Zr5Co2Au2 (Cmce)
functional: DFT-r2SCAN
unit cell volume: 688.3 Å³
number of formula units Z: 4

NaTlZn2F6 (Pmm2)
functional: WC
unit-cell volume (10 atoms): 133.4 Å³
volume per atom: 13.34 Å³

AgCuSn (I4mm)
functional: PET-OMat-S (machine-learned potential)
unit cell volume: 109.2 Å³
number of formula units Z: 2

Ag4SiO4 (P42/n)
functional: SevenNet-l3i5 (machine-learned potential)
unit cell volume: 274.9 Å³
number of atoms in the cell: 18

KGdMo2O8 (P-1)
functional: DFT-r2SCAN
volume of the unit cell (24 atoms): 346.1 Å³
volume per atom: 14.42 Å³

Mo4Al (I4/m)
functional: PET-OMat-S (machine-learned potential)
volume of the conventional unit cell: 155.8 Å³
number of formula units Z: 2
volume per atom: 15.58 Å³

SrTe3 (P-42_1m)
functional: PET-OMat-S (machine-learned potential)
volume of the conventional unit cell (Z = 2): 266.2 Å³
volume per atom: 33.28 Å³

LaCN2Br (P2_1/m)
functional: DFT (LDA)
conventional cell volume (Z = 2): 161.3 Å³

CdHgTe2 (R3m)
functional: DFT-PBEsol
cell volume V (hexagonal axes, 12 atoms): 410.3 Å³
volume per atom: 34.20 Å³

BaPuO3 (Pm-3m)
functional: DFT-r2SCAN
volume of the unit cell: 84.80 Å³
number of atoms in the cell: 5
volume per atom: 16.96 Å³

Ag2CrO2(PO4) (C2/m)
functional: DFT-r2SCAN
unit-cell volume: 487.6 Å³
number of atoms in the cell: 40
volume per atom: 12.19 Å³

InPuVCl6 (P-31c)
functional: r²SCAN+U
conventional cell volume: 556.2 Å³
number of formula units Z: 2

VMo2NbO8 (P2/m)
functional: DFT-PBEsol
unit cell volume (Z = 1): 128.6 Å³

zinc-blende HgSe (F-43m)
functional: PBE+U
volume of the conventional unit cell: 246.1 Å³
number of formula units Z: 4
volume per atom: 30.76 Å³

VFeRh2 (I4/mmm)
functional: DFT-r2SCAN
conventional cell volume (Z = 2): 106.1 Å³
volume per atom: 13.26 Å³

Ge (Ia-3)
functional: DFT-r2SCAN
unit cell volume (16 atoms): 338.2 Å³

MgLa2Zn3 (P4/mmm)
functional: vdW-DF3-opt2
cell volume: 137.4 Å³
number of atoms in the cell: 6

wurtzite InP (P63mc)
functional: Vashishta (force field)
unit cell volume (4 atoms): 103.4 Å³
volume per atom: 25.84 Å³

TlNiO3 (R3)
functional: DFT-r2SCAN
cell volume V (hexagonal axes): 322.5 Å³
number of formula units Z: 6

CdZnSSe (R3m)
functional: DFT (LDA)
conventional cell volume (hexagonal axes, 24 atoms): 550.4 Å³
volume per atom: 22.93 Å³

TaMo (Cmmm)
functional: DFT-r2SCAN
unit-cell volume (4 atoms): 66.99 Å³

Nb4WMo3 (P4/mmm)
functional: DFT-r2SCAN
cell volume (8 atoms): 133.7 Å³

NaSiTe2 (P-42_1c)
functional: DFT-PBEsol
unit-cell volume (Z = 8): 1043 Å³
volume per atom: 32.58 Å³

NbPt2 (Immm)
functional: TM
volume of the conventional unit cell: 93.65 Å³
number of atoms in the cell: 6

Cs4BaSr3As2Sb2 (Fmm2)
functional: DFT-PBEsol
unit cell volume (48 atoms): 2112 Å³

ZnSe (P6_3/mmc)
functional: DFT-PBEsol
volume of the conventional unit cell: 73.83 Å³
number of formula units Z: 2

InSbSeTe2 (R3m)
functional: DFT (LDA)
volume of the unit cell (hexagonal axes, 15 atoms): 420.6 Å³

LuNiC2 (Cm)
functional: DFT-r2SCAN
cell volume: 182.6 Å³
number of formula units Z: 4
volume per atom: 11.41 Å³

Ge5SiN8 (I-4)
functional: DFT-PBEsol
unit cell volume: 307.6 Å³
number of formula units Z: 2

SnSi3Ge4 (P-43m)
functional: PW91
unit cell volume: 190.2 Å³
number of atoms in the cell: 8

wurtzite GaAs
functional: SOGGA
volume of the unit cell (4 atoms): 89.76 Å³

CuScAsCl (R3m)
functional: PBE+D3(BJ)
volume of the conventional unit cell (hexagonal axes, Z = 3): 264.7 Å³